DFT results

## cubic intermetallic La$_4$MnGa$_{12}$ (space group Im$\bar{3}$m)
r2SCAN results
magnetic moment: 0.00 μB per atom

## monoclinic titanium ruthenium nickel silicide (Ti$_4$RuNi$_3$Si$_4$) (space group Pm), neutral vacancy on the Si sublattice (VSi) (site 4 of 4), 24-atom simulation cell
TM results
density of states within about 0.4 eV of the Fermi level: 0.771 states/eV per atom

## tetragonal intermetallic TiIrPtZn (space group I$\bar{4}$m2)
r2SCAN results
plasma frequency: 5.24 eV
rms Fermi velocity: 6.92 ×10⁵ m/s
resistivity times mean free path: 12.8 ×10⁻¹⁶ Ω m²
lowest plasma frequency: 2.88 eV
highest plasma frequency: 8.10 eV
resistivity times mean free path along best axis: 5.47 ×10⁻¹⁶ Ω m²

## Bi2ZnMnO6 (space group P4mm)
r²SCAN+U results
hole mass (in the ab plane): 0.76 m_e
hole mass (along c): 41 m_e